La2NCl2F in Ibam; r²SCAN shifted to the HSE06 gap; static index of refraction (electronic only) 2.05; ε∞ 4.20; refractive index at a wavelength of 589 nm 2.10; long-wavelength refractive-index anisotropy 0.065; double refraction for 589 nm light 0.075; reciprocal dispersive power 28
La4Mg3Rh2 in P2/m; r²SCAN; elastic constant C11 54.7 GPa; elastic constant C12 32.9 GPa; elastic constant C13 30.0 GPa; elastic constant C22 73.9 GPa; elastic constant C23 33.4 GPa; elastic constant C33 57.2 GPa